According to r2SCAN shifted to the HSE06 gap, CsCuF4 in #140 has an index of refraction at 589 nm for light polarized perpendicular to the c-axis of 1.52 and a refractive index n in the crystallographic c direction at λ = 589 nm of 1.64.
According to r2SCAN+rVV10 shifted to the HSE06 gap, CuRb3S2 in #167 has an index of refraction at 589 nm for light polarized perpendicular to the c-axis of 1.85 and a refractive index n in the crystallographic c direction at λ = 589 nm of 2.02.